{"formula": "InGa3P4", "sg": "Pm", "xc": "DFT (LDA)", "volume of the conventional unit cell [Å³]": 169.1, "number of formula units Z": 1}
{"formula": "NbIr2", "sg": "P6/mmm", "xc": "TPSS", "volume of the conventional unit cell (3 atoms) [Å³]": 46.76}
{"formula": "WRh4", "sg": "I4/m", "xc": "PET-OMat-S (machine-learned potential)", "volume of the conventional unit cell [Å³]": 143.6, "number of atoms in the cell": 10}
{"formula": "orthorhombic ammonia borane (NH6B)", "xc": "DFT-PBE", "volume of the conventional unit cell [Å³]": 146.2, "number of atoms in the cell": 16}
{"formula": "Cu4TeS3", "sg": "P3m1", "xc": "DFT-r2SCAN", "volume of the conventional unit cell [Å³]": 445.0, "number of formula units Z": 3}
{"formula": "L21 Co2NbAl", "xc": "r2SCAN+rVV10", "volume of the conventional unit cell (Z = 4) [Å³]": 207.4, "volume per atom [Å³]": 12.96}
{"formula": "PtGaSi2", "sg": "P-3m1", "xc": "DFT-r2SCAN", "volume of the conventional unit cell [Å³]": 133.3, "number of atoms in the cell": 8}
{"formula": "Cs2W3O9(TeO3)", "sg": "P63", "xc": "BLYP", "volume of the conventional unit cell (Z = 2) [Å³]": 643.7}
{"formula": "TiMo", "sg": "Pmmn", "xc": "HISS+SOC", "volume of the conventional unit cell [Å³]": 127.0, "number of atoms in the cell": 8, "volume per atom [Å³]": 15.87}
{"formula": "LiCrTi2O6", "sg": "R3", "xc": "DFT-r2SCAN", "volume of the conventional unit cell (hexagonal axes, Z = 3) [Å³]": 296.7}
{"formula": "Sr3Ir", "sg": "Cmcm", "xc": "r2SCAN+rVV10", "volume of the conventional unit cell [Å³]": 572.2, "number of formula units Z": 4}
{"formula": "VMnIn2", "sg": "F-43m", "xc": "DFT-HSE06", "volume of the conventional unit cell (16 atoms) [Å³]": 336.3}
{"formula": "CaH2Se2", "sg": "P-3m1", "xc": "r2SCAN+rVV10", "volume of the conventional unit cell [Å³]": 108.3, "number of formula units Z": 1}
{"formula": "Li2TaNbO6", "sg": "R3", "xc": "DFT-PBEsol", "volume of the conventional unit cell (hexagonal axes) [Å³]": 332.3, "number of formula units Z": 3}
{"formula": "RbLiSe", "sg": "P4/nmm", "xc": "DFT-r2SCAN", "volume of the conventional unit cell [Å³]": 159.3, "number of atoms in the cell": 6, "volume per atom [Å³]": 26.54}
{"formula": "Ba2PbTeO6", "sg": "R-3", "xc": "DFT-HSE06", "volume of the conventional unit cell (hexagonal axes, Z = 3) [Å³]": 485.7}